Calculated properties

With DFT-r2SCAN, we obtain for RuMnSb in P4/nmm, tetragonal a volume per atom of 18.4 Å3/atom.
With optB86b-vdW, we obtain for In2ZnSe3S in Amm2, orthorhombic a formation energy per atom of -0.55 eV/atom.